Calculated properties

orthorhombic ordered Zr0.75Ti0.25B2 (Fmmm) by DFT-r2SCAN → volume of the unit cell 474.7 Å³, number of atoms in the cell 48